Task: estimate the PBEsol result for CdPb2S3 in P-3m1, trigonal (remark: doubtful).
Answer: one-third of the trace of the high-frequency dielectric tensor 14.38 and directionally averaged long-wavelength refractive index 3.792

Task: estimate the PBEsol result for BaLiAs in P63/mmc, hexagonal (remark: doubtful).
Answer: one-third of the trace of the high-frequency dielectric tensor 9.867 and directionally averaged long-wavelength refractive index 3.141

Q: What does PBE+D3(BJ) give for Janus SnSSe (at 1.5 GPa) (remark: doubtful)?
A: The one-third of the trace of the high-frequency dielectric tensor is 11.33.

As measured, unstrained CdS (P63mc) has a thermal conductivity of 20 W/(m K) (300 K, approximate). As measured, unstrained CdS (greenockite, P63mc) has a thermal conductivity of 14 W/(m K) (in the basal plane). As measured, unstrained CdS (hawleyite, F-43m) has a refractive index of 2.5 (at 589 nm). As measured, unstrained CdS (phase not stated) has a thermal conductivity of 20 W/(m K) (along c, 300 K, lattice part). As measured, unstrained CdS (zincblende, F-43m) has an electronic permittivity of 5.27.
Q: What does PBEsol give for zinc-blende CdS in F-43m (+4.5% biaxial strain in the (001) plane) (remark: doubtful)?
A: The one-third of the trace of the high-frequency dielectric tensor is 6.617, the mean κ_lat (T = 300 K) is 14.64 W m-1 K-1, the lattice thermal conductivity perpendicular to the c axis at room temperature is 15.64 W m-1 K-1, the lattice thermal conductivity parallel to c (300 K) is 12.62 W m-1 K-1, the average κ_L at room temperature (isotopically pure) is 15.37 W m-1 K-1 and the directionally averaged long-wavelength refractive index is 2.572.

As measured, TiO2 (P42/mnm) has an electronic permittivity of 7 (rutile) and a refractive index of 2.903 (rutile, at 589 nm, higher of two principal indices).
Task: estimate the PBE result for rutile (titania).
Answer: one-third of the trace of the high-frequency dielectric tensor 7.924 and directionally averaged long-wavelength refractive index 2.815

Q: What does PBE give for titanium orthosilicate in P-421m, tetragonal?
A: The one-third of the trace of the high-frequency dielectric tensor is 5.890 and the directionally averaged long-wavelength refractive index is 2.427.

Q: What does PBEsol give for AlBPSb in P3m1 (remark: doubtful)?
A: The one-third of the trace of the high-frequency dielectric tensor is 10.75, the mean κ_lat (T = 300 K) is 70.06 W m-1 K-1, the lattice thermal conductivity perpendicular to the c axis at room temperature is 82.24 W m-1 K-1, the lattice thermal conductivity parallel to c (300 K) is 45.68 W m-1 K-1, the average κ_L at room temperature (isotopically pure) is 72.47 W m-1 K-1 and the directionally averaged long-wavelength refractive index is 3.279.

Task: estimate the PBEsol result for Cd2ZnSeTe2 in I-4m2 (remark: doubtful).
Answer: one-third of the trace of the high-frequency dielectric tensor 9.488 and directionally averaged long-wavelength refractive index 3.080

Task: estimate the LDA result for rock-salt calcium sulphide.
Answer: one-third of the trace of the high-frequency dielectric tensor 5.396, directionally averaged long-wavelength refractive index 2.323 and Δn (n_e − n_o) 0.000

Task: estimate the PBEsol result for AgTaO3 in R-3c (-0.75% uniaxial strain along [0001]).
Answer: one-third of the trace of the high-frequency dielectric tensor 6.998 and directionally averaged long-wavelength refractive index 2.645

Q: What does PBEsol give for AgRb3Cl4 in Pm-3m, cubic?
A: The one-third of the trace of the high-frequency dielectric tensor is 3.022, the directionally averaged long-wavelength refractive index is 1.738 and the Δn (n_e − n_o) is 0.000.

Experimentally, ZnSiN2 (Pna21) has a refractive index of 2.205 (film, at 676.4 nm, along c, TE max guided mode, assumed to be n_z).
Q: What does PBEsol give for zinc silicon nitride in R3m, rhombohedral (remark: doubtful)?
A: The one-third of the trace of the high-frequency dielectric tensor is 6.024 and the directionally averaged long-wavelength refractive index is 2.454.

Q: What does PBEsol give for ZrHf3O8 in Amm2, orthorhombic (+2% uniaxial strain along [001])?
A: The one-third of the trace of the high-frequency dielectric tensor is 5.208 and the directionally averaged long-wavelength refractive index is 2.282.

Task: estimate the PBEsol result for PbPdHf in F-43m, cubic (remark: doubtful).
Answer: one-third of the trace of the high-frequency dielectric tensor 21.92 and directionally averaged long-wavelength refractive index 4.682

Task: estimate the PBEsol result for Ag2KPS4 in I-42m, tetragonal (at 6 GPa) (remark: doubtful).
Answer: one-third of the trace of the high-frequency dielectric tensor 6.942 and directionally averaged long-wavelength refractive index 2.635

Q: What does PBE give for double perovskite MoZnBa2O6?
A: The one-third of the trace of the high-frequency dielectric tensor is 5.306, the directionally averaged long-wavelength refractive index is 2.303 and the Δn (n_e − n_o) is 0.000.

Task: estimate the PBEsol result for In2Na2Se3S in Cm, monoclinic (remark: doubtful).
Answer: one-third of the trace of the high-frequency dielectric tensor 7.190 and directionally averaged long-wavelength refractive index 2.681

Q: What does PBE give for TiHfSrBaO6 in F-43m, cubic?
A: The one-third of the trace of the high-frequency dielectric tensor is 5.343.

In the lab, RbCl (cubic, Fm-3m) shows a refractive index of 1.4936 (at 589 nm). In the lab, RbCl (phase not stated) shows an electronic permittivity of 2.19 (4 K).
Task: estimate the PBE result for rubidium chloride in Pm-3m, cubic.
Answer: one-third of the trace of the high-frequency dielectric tensor 2.584, directionally averaged long-wavelength refractive index 1.607 and Δn (n_e − n_o) 0.000

Task: estimate the PBE+D3 result for CuAu-ordered AlGaAs2 in P-4m2, tetragonal (remark: doubtful).
Answer: one-third of the trace of the high-frequency dielectric tensor 11.59 and directionally averaged long-wavelength refractive index 3.404

Q: What does PBE give for Li4I3Cl in Pm-3m, cubic?
A: The one-third of the trace of the high-frequency dielectric tensor is 3.779, the directionally averaged long-wavelength refractive index is 1.944 and the Δn (n_e − n_o) is 0.000.

Experimentally, BaZrO3 (Pm-3m) has an electronic permittivity of 4.
Task: estimate the LDA result for cubic BaZrO3 in Pm-3m.
Answer: one-third of the trace of the high-frequency dielectric tensor 4.930

Q: What does PBEsol give for Ba2TiPbO6 in Fm-3m?
A: The one-third of the trace of the high-frequency dielectric tensor is 6.139.

Task: estimate the PBEsol result for InScN2 in P4/mmm, tetragonal (-2% biaxial strain in the (001) plane) (remark: doubtful).
Answer: one-third of the trace of the high-frequency dielectric tensor 10.63, mean κ_lat (T = 300 K) 18.23 W m-1 K-1, lattice thermal conductivity perpendicular to the c axis at room temperature 21.22 W m-1 K-1, lattice thermal conductivity parallel to c (300 K) 12.24 W m-1 K-1, average κ_L at room temperature (isotopically pure) 18.25 W m-1 K-1 and directionally averaged long-wavelength refractive index 3.260